r²SCAN+rVV10 run on Ra₂PdAg [No. 225] finished: crystal density = 8.46 g/cc, signed distance to the hull of all other phases (positive above) = 75 meV/atom, cohesive energy of the solid = 2.99 eV per atom, density of states at the Fermi energy = 0.48 per eV per atom
DFT-PBE run on Cs₄Ca₄Br₇Cl₅ [No. 6] finished: crystal density = 3.32 g/cc, signed distance to the hull of all other phases (positive above) = 1 meV/atom, cohesive energy of the solid = 3.50 eV per atom
DFT (r2SCAN) run on NaFe₂TiO₆ [No. 5] finished: crystal density = 3.64 g/cc, cohesive energy of the solid = 5.25 eV per atom
optB86b-vdW run on Mg₂C₂AsN₃ [No. 5] finished: crystal density = 2.01 g/cc, signed distance to the hull of all other phases (positive above) = 441 meV/atom
r²SCAN+D4 run on YBr [P21/m] finished: crystal density = 4.64 g/cc, signed distance to the hull of all other phases (positive above) = 39 meV/atom, density of states at the Fermi energy = 0.33 per eV per atom
r²SCAN+rVV10 run on vacancy-ordered double perovskite Rb₂PdI₆ finished: crystal density = 5.00 g/cc, signed distance to the hull of all other phases (positive above) = -10 meV/atom, cohesive energy of the solid = 2.53 eV per atom, density of states at the Fermi energy = 0.16 per eV per atom
DFT (r2SCAN) run on Sr₂Cu₂O₅ [No. 123] finished: crystal density = 5.71 g/cc, signed distance to the hull of all other phases (positive above) = 106 meV/atom, cohesive energy of the solid = 4.56 eV per atom, density of states at the Fermi energy = 0.33 per eV per atom
DFT (r2SCAN) run on ScTa₃O₆ [No. 182] finished: crystal density = 9.61 g/cc, signed distance to the hull of all other phases (positive above) = 41 meV/atom, cohesive energy of the solid = 7.42 eV per atom
r²SCAN+U run on MgFeSiO4 [Imma] finished: crystal density = 4.20 g/cc, signed distance to the hull of all other phases (positive above) = 22 meV/atom
r²SCAN+rVV10 run on Be₈P₂Se₅ [No. 137] finished: crystal density = 3.72 g/cc, signed distance to the hull of all other phases (positive above) = 4 meV/atom, cohesive energy of the solid = 4.18 eV per atom
DFT (r2SCAN) run on KRh₃Pb₂ [No. 191] finished: crystal density = 9.74 g/cc, signed distance to the hull of all other phases (positive above) = 176 meV/atom, cohesive energy of the solid = 3.80 eV per atom, density of states at the Fermi energy = 0.66 per eV per atom
DFT-PBE run on Li₂MnF₄ [No. 160] finished: crystal density = 3.03 g/cc, signed distance to the hull of all other phases (positive above) = 40 meV/atom, cohesive energy of the solid = 4.33 eV per atom
DFT-PBE run on Ti₂CrCN₂ [No. 156] finished: crystal density = 5.489 g/cc, average nearest-neighbor distance ⟨d_NN⟩ = 2.076 angstrom, a = 3.015 angstrom, cell length c = 7.214 angstrom, average of the 6 shortest interatomic distances from the Cr site = 2.101 angstrom
DFT (r2SCAN) run on Zn₂Os(CN)₆ [No. 162] finished: crystal density = 3.90 g/cc, signed distance to the hull of all other phases (positive above) = 185 meV/atom, cohesive energy of the solid = 5.60 eV per atom
DFT (r2SCAN) run on CsCl-type YZn finished: crystal density = 5.65 g/cc, cohesive energy of the solid = 3.18 eV per atom, density of states at the Fermi energy = 0.95 per eV per atom
r²SCAN+rVV10 run on BaGeO2Te [Ima2] finished: crystal density = 5.02 g/cc, signed distance to the hull of all other phases (positive above) = 80 meV/atom, cohesive energy of the solid = 4.83 eV per atom